First-principles data

AlPdLa2 (P4/mmm) by r²SCAN => energy above the hull (EAH) 99 meV/atom, atomisation energy per atom 4.44 eV/atom, electronic density of states at the Fermi level N(E_F) 0.49 per eV per atom, band-structure Sommerfeld coefficient γ_band 4.64 mJ/(mol K²), density 6.51 g/cm3
VGaSe4 (Pnc2) by PBEsol+DMFT => Sommerfeld coefficient γ 5.946 mJ/(mol K²)
Ir2Al3 (P-3m1) by r²SCAN => energy above the hull (EAH) 93 meV/atom, atomisation energy per atom 5.86 eV/atom, electronic density of states at the Fermi level N(E_F) 0.55 per eV per atom, band-structure Sommerfeld coefficient γ_band 6.45 mJ/(mol K²), density 9.98 g/cm3, energy of formation including the spin-orbit interaction -0.832 eV/atom
SrZnNiP2O8 (P-1) by r2SCAN+U => molar heat capacity at constant volume at 50 K 36 J/(mol K), molar heat capacity at constant volume at 100 K 98 J/(mol K), molar heat capacity at constant volume at 200 K 176 J/(mol K), molar heat capacity at constant volume at 298 K 221 J/(mol K), molar heat capacity at constant volume at 600 K 285 J/(mol K), molar heat capacity at constant volume at 1000 K 308 J/(mol K)
Ni5Co2Hf2 (C2/m) by r2SCAN+DMFT at 600 K with a fixed double counting => percentage of magnetic-ion-derived states at the poorer edge of the DMFT gap E_g, reported as 0 if E_g is zero or set by a wide band 0.00 %, electronic heat capacity coefficient by DMFT 31.05 mJ/(mol K²)
AlNiRh2(1 1 0) surface (Fm-3m), 4.2 Å thick film by PBEsol+DMFT => Sommerfeld coefficient γ 39.396 mJ/(mol K²)
TiNiAgS3 (P21/m) by r²SCAN => energy above the hull (EAH) 84 meV/atom, atomisation energy per atom 4.34 eV/atom, electronic density of states at the Fermi level N(E_F) 0.45 per eV per atom, band-structure Sommerfeld coefficient γ_band 6.30 mJ/(mol K²), density 4.79 g/cm3
Sb2Te2S (R-3m) by r2SCAN+rVV10, harmonic, at constant volume => molar heat capacity at constant volume at 298 K (harmonic, r²SCAN) 121.5 J/(mol K)
GaAuSe2 (I-42m) by r2SCAN+rVV10 => S_vib(50 K) 31.6 J/(mol K), S_vib(100 K) 70.8 J/(mol K), S_vib(200 K) 127.2 J/(mol K), S_vib(298 K) 164.4 J/(mol K), S_vib(600 K) 232.4 J/(mol K), S_vib(1000 K) 283.2 J/(mol K)
PbInFe (Ima2) by PBEsol+DMFT => Sommerfeld coefficient γ 46.95 mJ/(mol K²)
CsNdS2 (R-3m) by r2SCAN+rVV10 => S_vib(50 K) 24.0 J/(mol K), S_vib(100 K) 60.8 J/(mol K), S_vib(200 K) 116.8 J/(mol K), S_vib(298 K) 153.6 J/(mol K), S_vib(600 K) 221.6 J/(mol K), S_vib(1000 K) 272.0 J/(mol K)
PtBiSe (P213) by r²SCAN => S_vib(50 K) 20.4 J/(mol K), S_vib(100 K) 53.7 J/(mol K), S_vib(200 K) 99.3 J/(mol K), S_vib(298 K) 127.8 J/(mol K), S_vib(600 K) 179.4 J/(mol K), S_vib(1000 K) 217.5 J/(mol K)